Calculated properties

Q: What does r²SCAN give for potassium scandium oxide (KScO2) (I-42d, no. 122)?
A: The unit cell volume (Z = 4) is 283.0 Å³ and the volume per atom is 17.69 Å³.

Task: estimate the r²SCAN result for intermetallic TmMgZn2 (Fm-3m, no. 225).
Answer: cell volume V (Z = 4) 301.0 Å³ and volume per atom 18.81 Å³

Task: estimate the MACE-MPA-0 (machine-learned potential) result for calcite-type InBO3 (R-3c, no. 167).
Answer: cell volume V (hexagonal axes) 326.6 Å³ and number of formula units Z 6

Q: What does PET-MAD-S 1.6 (machine-learned potential) give for B1 BaTe?
A: The unit cell volume is 349.4 Å³, the number of atoms in the cell is 8 and the volume per atom is 43.67 Å³.

Q: What does GGA-PBEsol give for intermetallic TiCoNiZn (I-4m2, no. 119)?
A: The conventional cell volume (Z = 2) is 95.12 Å³ and the volume per atom is 11.89 Å³.

Q: What does r²SCAN give for CaPd2O2(SeO4) (P21/m, no. 11)?
A: The unit-cell volume (Z = 2) is 279.6 Å³ and the volume per atom is 13.98 Å³.

Q: What does GGA-PBE give for sodium barium rhenium oxide (NaBa2ReO6) (C2/m, no. 12)?
A: The conventional cell volume is 296.6 Å³ and the number of atoms in the cell is 20.

Task: estimate the LDA result for niobium oxide (NbO2) (P63/mmc, no. 194).
Answer: cell volume (6 atoms) 71.53 Å³